Computed values

crystal, space group, functional, result
Co2Ni3 intermetallic, I4/mmm, SevenNet-l3i5 (machine-learned potential), conventional cell volume 107.3 Å³; number of atoms in the cell 10
Zr2PNO5F6, I41md, r2SCAN, unit cell volume (Z = 4) 1361 Å³; volume per atom 22.68 Å³